Simulation summary

NaCaPO4 (P3m1) by r2SCAN+rVV10 => density 2.95 g/cm³, cohesive energy 5.43 eV/atom; vs experimental value: NaCaPO4 (buchwaldite, Pmn21): density = 3.21 g/cm³ (calculated from X-ray cell)